Simulation summary

r²SCAN gives Fe$_2$Ni$_9$Ag (P4/mmm) an electron occupation of the 3d subshell per iron atom of 6.6, an occupied Fe 3d band centre relative to E$_F$ of -3.64 eV, an electron occupation of the 3d subshell per nickel atom of 8.8, an occupied Ni 3d band centre relative to E$_F$ of -2.22 eV, an electron occupation of the 4d subshell per silver atom of 9.8 and an occupied Ag 4d band centre relative to E$_F$ of -5.48 eV.